Simulation summary

We ran DFT-LDA on CoMgO2 [Pmmm] and found that its conventional cell volume (4 atoms) is 35.20 Å³.
We ran GGA-PBE on AlAs5B4 [R3m] and found that its unit cell volume (hexagonal axes) is 470.3 Å³, its number of atoms in the cell is 30 and its volume per atom is 15.68 Å³.
We ran SevenNet-0 (machine-learned potential) on HgPb3SeTe3 [Amm2] and found that its cell volume (16 atoms) is 547.3 Å³.
When NaAuRe2O8 [I-4] is calculated with GGA-PBEsol, the unit cell volume (24 atoms) is 328.6 Å³ and the volume per atom is 13.69 Å³.
We ran r²SCAN on HgPb5Te6 [C2/m] and found that its cell volume is 812.3 Å³ and its number of formula units Z is 2.
When CrO3V [Ibca] is calculated with r2SCAN+U, the volume of the conventional unit cell is 816.0 Å³, the number of formula units Z is 16 and the volume per atom is 10.20 Å³.
When CuFe2LiS2Te2 [P2221] is calculated with r²SCAN, the cell volume (Z = 2) is 361.9 Å³.
We ran HSE on wurtzite AlN [P63mc] and found that its volume of the conventional unit cell (Z = 2) is 41.48 Å³ and its volume per atom is 10.37 Å³.
We ran GGA-PBEsol on MgHfZrPd [P4mm] (remark: doubtful: it relaxed to a cell whose proportions differ from the given one's by over 8%) and found that its volume of the conventional unit cell is 77.74 Å³ and its number of atoms in the cell is 4.
We ran r2SCAN+U on TlAl7Cr7SnSb8O48 [P1] and found that its volume of the unit cell is 740.2 Å³ and its number of atoms in the cell is 72.
We ran GGA-PBEsol on Na2PRbS4 [I-42m] and found that its volume of the unit cell is 406.3 Å³, its number of formula units Z is 2 and its volume per atom is 25.40 Å³.
When CdInSbSe [R3m] is calculated with GGA-PBEsol, the conventional cell volume (hexagonal axes) is 376.8 Å³, the number of formula units Z is 3 and the volume per atom is 31.40 Å³.